## LiSbOS in Pca2₁
HSE06 results
calculated lowest direct bandgap: 2.11 eV
calculated E_gap with SO coupling: 2.08 eV
calculated SOC-corrected minimum direct gap: 2.09 eV

## Y₄C₅(010) on top of HgI₂(001)
r2SCAN+rVV10 results
remark: this method failed a lab check: work of separation
work of interfacial separation: 2.04 J/m²